DFT results

compound & symmetry & system & functional & remark & result & observed \\
\hline
Al2O3-Ta2O5-ZrO2-Sc2O3 glass (18.2 mol% ZrO2, 11.8 mol% Ta2O5 and 7.3 mol% Sc2O3, balance Al2O3) & - & - & r2SCAN+rVV10 & a learned potential made the glass & density 4.451 g/cm³; Young's modulus 138.503 GPa; mean coordination of the cations 5.058; mean bond length 1.905 Å; formation energy -3.282 eV/atom & - \\
amorphous La36Si34Al30 oxynitride with 15% N & - & - & r2SCAN+rVV10 & a learned potential made the glass & density 4.26 g/cm³ & - \\
Si0.53Al0.26Ca0.21OxNy glass (N/(N+O) = 0.33) & - & - & r2SCAN+rVV10 & a learned potential made the glass & density 2.843 g/cm³; Young's modulus 113.257 GPa; mean coordination of the cations 4.486; mean bond length 1.925 Å; formation energy -2.481 eV/atom & - \\
Pd2TeSe2 & R-3m & - & rev-vdW-DF2 & - & density 7.87 g/cm³; energy above competing phases 53 meV/atom; states at Fermi level 0.39 per eV per atom & - \\
Mg2In2Te5 & R-3m & spin-paired calculation & r2SCAN+rVV10 & - & density 5.24 g/cm³; cohesive energy 3.06 eV/atom & - \\
Mg3MnO4 & Pm-3m & - & r2SCAN+U & - & density 4.05 g/cm³; energy above competing phases 31 meV/atom & - \\
GeO2/SiO2-doped ZnO glass (15 mol% GeO2 and 9 mol% SiO2) & - & - & r2SCAN+rVV10 & a learned potential made the glass & density 5.051 g/cm³; Young's modulus 84.357 GPa; mean coordination of the cations 4.181; mean bond length 1.919 Å; formation energy -1.784 eV/atom & - \\
amorphous Ge17In17Ga14Te52 & - & - & r2SCAN+rVV10 & a learned potential made the glass & density 5.572 g/cm³; Young's modulus 29.245 GPa; mean coordination 3.177; mean bond length 2.748 Å; formation energy -0.186 eV/atom & - \\
SiO(SO3) & Pnma & - & r2SCAN+rVV10 & - & density 2.54 g/cm³; energy above competing phases 104 meV/atom; cohesive energy 5.15 eV/atom & - \\
NbAsO5 & P4/nmm & - & DFT-r2SCAN & - & density 4.509 g/cm³; mean distance to the nearest neighbour 1.708 Å; lattice constant a 6.698 Å; lattice constant c 4.068 Å; mean distance from the As site to its 4 nearest neighbours 1.680 Å & - \\
amorphous Zr83Ga17 oxide & - & - & r2SCAN+rVV10 & a learned potential made the glass & density 5.523 g/cm³; Young's modulus 138.064 GPa; mean coordination of the cations 6.220; mean bond length 2.104 Å; formation energy -3.412 eV/atom & - \\
W2FePt9 & P4/mmm & - & DFT-r2SCAN & - & density 19.92 g/cm³; mean distance to the nearest neighbour 2.741 Å; lattice constant a 3.937 Å; lattice constant c 11.72 Å; mean distance from the W site to its 12 nearest neighbours 2.776 Å & - \\
ZrCoPd2 & Pm & - & DFT-r2SCAN & - & density 9.78 g/cm³; energy above competing phases 85 meV/atom; cohesive energy 5.20 eV/atom; states at Fermi level 0.42 per eV per atom & - \\
Ni2TeS2 & P3 & - & r2SCAN+rVV10 & - & density 5.78 g/cm³; energy above competing phases 37 meV/atom; cohesive energy 4.09 eV/atom; states at Fermi level 0.42 per eV per atom & - \\
Ga2O3-SnO2-ZnO glass (36.1 mol% Ga2O3 and 15 mol% ZnO, balance SnO2) & - & - & r2SCAN+rVV10 & a learned potential made the glass & density 5.907 g/cm³; Young's modulus 126.581 GPa; mean coordination of the cations 5.106; mean bond length 1.982 Å; formation energy -1.855 eV/atom & - \\
amorphous In67Si15Sn10Zn8 oxide & - & - & r2SCAN+rVV10 & a learned potential made the glass & density 6.148 g/cm³; Young's modulus 109.168 GPa; mean coordination of the cations 5.356; mean bond length 2.079 Å; formation energy -1.973 eV/atom & - \\
RbLa4Sb2AsTe2 & R3m & - & r2SCAN+rVV10 & - & density 5.62 g/cm³; energy above competing phases 25 meV/atom; cohesive energy 4.79 eV/atom & - \\
Al2O3-SnO2-ZnO glass (27.3 mol% ZnO and 24.2 mol% Al2O3, balance SnO2) & - & - & r2SCAN+rVV10 & a learned potential made the glass & density 5.235 g/cm³; Young's modulus 133.104 GPa; mean coordination of the cations 5.061; mean bond length 1.961 Å; formation energy -2.269 eV/atom & - \\
CsRb3Au4 & R-3m & - & DFT-r2SCAN & - & density 5.61 g/cm³; energy above competing phases 71 meV/atom; cohesive energy 2.33 eV/atom & - \\
Sc2GaB2 & Pmm2 & - & DFT-r2SCAN & - & density 4.33 g/cm³; energy above competing phases 71 meV/atom; cohesive energy 5.40 eV/atom; states at Fermi level 0.41 per eV per atom & - \\
Co0.75Zn0.25TiO3 & R-3 & random alloy & r2SCAN+U & - & density 5.02 g/cm³; volume above Vegard's law 0.0 % & - \\
Se59Si41 glass & - & - & r2SCAN+rVV10 & a learned potential made the glass & density 3.25 g/cm³ & - \\
SiO2-Sc2O3-Y2O3-Al2O3 glass (19.9 mol% Sc2O3, 14.7 mol% Y2O3 and 12.5 mol% Al2O3, balance SiO2) & - & - & a learned potential & - & density 3.424 g/cm³; number density 77.298 atoms/nm³; mean coordination of the cations 5.105 & - \\
Y2Ti2O7 & P21 & - & DFT-r2SCAN & - & density 4.98 g/cm³; energy above competing phases -19 meV/atom; cohesive energy 7.06 eV/atom & Y2Ti2O7 (Fd-3m): density 5030 kg/m³ \\
Ag2CuSn & F-43m & - & DFT-r2SCAN & - & density 9.49 g/cm³ & - \\
NaMgIr4 & F-43m & - & DFT-r2SCAN & - & density 13.63 g/cm³; energy above competing phases 189 meV/atom; cohesive energy 5.22 eV/atom; states at Fermi level 1.05 per eV per atom & - \\
NaTe & P63/mmc & - & DFT-r2SCAN & - & density 3.901 g/cm³; mean distance to the nearest neighbour 3.040 Å; lattice constant a 5.008 Å; lattice constant c 11.81 Å; mean distance from the Te site to its first shell of neighbours 2.833 Å & - \\
Nd2Rh2Al & C2/c & - & DFT-r2SCAN & - & density 8.06 g/cm³; energy above competing phases -14 meV/atom; states at Fermi level 0.44 per eV per atom & - \\
Ba3IrO6 & C2/m & - & DFT-r2SCAN & - & density 6.91 g/cm³; energy above competing phases -8 meV/atom; cohesive energy 5.24 eV/atom & - \\
YGa6As7 & R3m & - & DFT-HSE06 & - & density 5.053 g/cm³; mean distance to the nearest neighbour 2.482 Å; lattice constant a 4.058 Å; lattice constant c 71.32 Å; mean distance from the Y site to its 4 nearest neighbours 2.732 Å & - \\
GaVMoO6 & P42nm & - & r2SCAN+U & - & density 5.59 g/cm³ & - \\
chalcopyrite GaAlAs2 & - & - & r2SCAN+rVV10 & - & density 4.52 g/cm³; energy above competing phases 4 meV/atom; cohesive energy 3.74 eV/atom & - \\